Ti₂GaC MAX phase in P6₃/mmc by LDA -> D(E) averaged from about 0.2 eV below to about 0.2 eV above E_F 0.355 states/eV per atom